First-principles data

## Sr2Pd4BiSb3 [P-4m2]
r²SCAN results
volume: 23.9 Å³ per atom

## Na2AuAs [Cmcm]
r²SCAN results
electron DOS mass m_de: 0.42 m_e
N_c at 300 K: 6.9e+18 cm⁻³
energy separation to the next conduction band: 0.37 eV
effective mass of holes: 0.33 m_e
m*_DOS,h: 1.7 m_e
effective density of states in the valence band at 300 K: 5.7e+19 cm⁻³

## MgSc2CSn [P4/mmm]
BEEF-vdW results
lowest ω_opt(Γ) (< 0 if imaginary): 138.7 cm-1

## Au5In [P2/m]
SevenNet-l3i5 (machine-learned potential) results
arithmetic mean of the Voigt and Reuss shear moduli: 6.52 GPa
Young's modulus (Voigt–Reuss–Hill average): 19.17 GPa
ν_VRH: 0.471
polycrystalline longitudinal sound velocity: 2.700 km/s
transverse elastic wave velocity in the polycrystal: 0.636 km/s
Θ_D (elastic): 81.19 K

## HfAs2 [P4/nmm]
r²SCAN results
volume: 18.9 Å³ per atom

## Mg6IrAu5 [Cmmm]
r²SCAN results
single-crystal elastic constant C11: 175 GPa
single-crystal elastic constant C12: 39.6 GPa
single-crystal elastic constant C13: 90.1 GPa
single-crystal elastic constant C22: 164 GPa
single-crystal elastic constant C23: 87.8 GPa
single-crystal elastic constant C33: 130 GPa

## ordered MgTe0.5Se0.5 [P4/mmm], 1:1 superlattice
GGA-PBEsol results
remark: doubtful
harmonic average of the effective mass of holes over crystal directions: 0.314 m_e

## Fe3Co4Ge [P4/mmm]
PBEsol+SOC results
calculated band-gap energy: 0.00 eV